Computed values

- silver gold protactinium nitride AgAuPa₂N₄ (R-3m, #166): HSE06 hybrid DFT unit-cell volume (hexagonal axes) 406.8 Å³, number of formula units Z 3
- La2Ni3MnGe4 (P-4m2): DFT (PBEsol) unit-cell volume 169.4 Å³, number of formula units Z 1
- lutetium iron boride LuFe₂B₆ (Immm, #71): r2SCAN meta-GGA unit-cell volume (Z = 2) 156.6 Å³
- scandium indium gallium nitride ScIn₂Ga₂N₅ (R3m, #160): PET-OMat-S (machine-learned potential) unit-cell volume (hexagonal axes) 422.5 Å³, number of formula units Z 3
- intermetallic PtCuAu₁₄ (Amm2, #38): r2SCAN meta-GGA unit-cell volume 546.6 Å³, number of formula units Z 2, volume per atom 17.08 Å³
- rhombohedral Bi2Se3 (R-3m): DFT-LDA unit-cell volume (hexagonal axes, Z = 3) 408.5 Å³
- Co3Pt2Ni3 (R3m): r2SCAN meta-GGA unit-cell volume (hexagonal axes, Z = 3) 290.9 Å³, volume per atom 12.12 Å³
- CdNa₂GeS₄ (I-4, #82): DFT-LDA unit-cell volume 375.2 Å³, number of formula units Z 2
- calcium phosphide CaP₄ (P2₁/c, #14): HSE06 hybrid DFT unit-cell volume (10 atoms) 231.1 Å³
- intermetallic La₃Co₄Al₂ (C2/m, #12): r2SCAN meta-GGA unit-cell volume (18 atoms) 369.2 Å³
- strontium manganese gallium fluoride Sr₂MnGaF₉ (P2₁, #4): PBE+U unit-cell volume (26 atoms) 385.6 Å³, volume per atom 14.83 Å³
- matlockite-type BaClF (P4/nmm): r2SCAN, at 300 K with vibrations unit-cell volume (6 atoms) 143.5 Å³, volume per atom 23.91 Å³
- cobalt nickel silicide CoNiSi₄ (R-3m, #166): r2SCAN meta-GGA unit-cell volume (hexagonal axes) 227.3 Å³, number of atoms in the cell 18
- erbium palladium arsenide ErPdAs (P6₃/mmc, #194): r2SCAN meta-GGA unit-cell volume (12 atoms) 233.8 Å³
- PbN₃I (P2₁/m, #11): r2SCAN meta-GGA unit-cell volume (10 atoms) 207.6 Å³, volume per atom 20.76 Å³
- silver zirconium telluride Ag₄ZrTe₄ (I-42m, #121): DFT (PBEsol) unit-cell volume (18 atoms) 520.5 Å³
- SnHf₄C₂As (P-6m2, #187): DFT (PBEsol) unit-cell volume 129.8 Å³, number of formula units Z 1
- B3 BeS: HSE06 hybrid DFT unit-cell volume 114.4 Å³, number of atoms in the cell 8
- nickel zinc silicide Ni₂ZnSi (P2₁, #4): r2SCAN meta-GGA unit-cell volume 91.36 Å³, number of atoms in the cell 8
- CuBSe2 (Pna21): HSE06 hybrid DFT unit-cell volume 272.4 Å³, number of formula units Z 4
- Ga3P2As (Imm2): r2SCAN meta-GGA unit-cell volume (Z = 2) 252.2 Å³
- WNiSi (Cmcm): r2SCAN meta-GGA unit-cell volume 290.9 Å³, number of atoms in the cell 24
- cubic BaTiO3 (Pm-3m): PBE+U unit-cell volume 65.91 Å³, number of atoms in the cell 5
- intermetallic Ca₂CoAu₃ (C2/m, #12): HISS unit-cell volume 249.9 Å³, number of atoms in the cell 12
- rubidium calcium fluoride RbCaF₃ (P4/mbm, #127): r2SCAN+D3(BJ)-ATM unit-cell volume 173.4 Å³, number of formula units Z 2, volume per atom 17.34 Å³
- Sn2ZnO2Cl2 (C2/m): r2SCAN meta-GGA unit-cell volume (Z = 2) 281.8 Å³
- cesium rubidium iodide CsRb₂I₃ (P-3m1, #164): r2SCAN+rVV10 unit-cell volume 307.0 Å³, number of formula units Z 1
- sodium lead bromide Na₂PbBr₄ (C2/m, #12): r2SCAN meta-GGA unit-cell volume 446.4 Å³, number of formula units Z 2
- InClF₂ (C222₁, #20): r2SCAN+rVV10 unit-cell volume (Z = 4) 269.8 Å³
- Pb₂SeS (P4/mmm, #123): CAM-B3LYP unit-cell volume 115.2 Å³, number of atoms in the cell 4
- manganese germanide Mn₂Ge (P6₃/mmc, #194): r2SCAN meta-GGA unit-cell volume 86.52 Å³, number of formula units Z 2
- GaAl4As5 (Cm): DFT (PBEsol) unit-cell volume 457.8 Å³, number of formula units Z 2